First-principles data

Ti5IrZn2 (space group I4/mmm) was studied in r2SCAN, where its resistivity times mean free path along worst axis equals 36.7 ×10⁻¹⁶ Ω m².
In₂Zn₄Ca₃ (space group C2/m) was studied in r2SCAN, where its resistivity times mean free path along worst axis equals 26.5 ×10⁻¹⁶ Ω m².
CrAgRb₂Se₄ (space group Fddd) was studied in r2SCAN+rVV10, where its resistivity times mean free path along worst axis equals 848 ×10⁻¹⁶ Ω m² and its spin polarisation of current equals 100 %.
Within r2SCAN, SnAl₅Sr₅ (space group P6̄m2) is found to have a resistivity times mean free path along worst axis of 41.2 ×10⁻¹⁶ Ω m².
In₄Cu₂La (space group Pnma) was studied in r2SCAN, where its resistivity times mean free path along worst axis equals 37.5 ×10⁻¹⁶ Ω m².
Within r2SCAN, Bi₂Pd₅ (space group C2/m) is found to have a resistivity times mean free path along worst axis of 28.6 ×10⁻¹⁶ Ω m².
Within r2SCAN, Mn3Cr3S8 (space group R-3m) is found to have a resistivity times mean free path along worst axis of 87.0 ×10⁻¹⁶ Ω m² and a spin polarisation of current of 100 %.
Y2RuPd (space group P4/mmm) was studied in r2SCAN, where its resistivity times mean free path along worst axis equals 42.5 ×10⁻¹⁶ Ω m².
Within r2SCAN, AuCuO₂ (space group I4₁22) is found to have a resistivity times mean free path along worst axis of 29.5 ×10⁻¹⁶ Ω m² and a spin polarisation of current of -70 %.
Ti₆GeSb₂ (space group P6̄2m) was studied in r2SCAN, where its resistivity times mean free path along worst axis equals 54.2 ×10⁻¹⁶ Ω m².
Within r2SCAN, AlZr₆Hf (space group P4/mmm) is found to have a resistivity times mean free path along worst axis of 19.7 ×10⁻¹⁶ Ω m².
SnIrNiMg (space group I4̄m2) was studied in r2SCAN, where its resistivity times mean free path along worst axis equals 20.0 ×10⁻¹⁶ Ω m².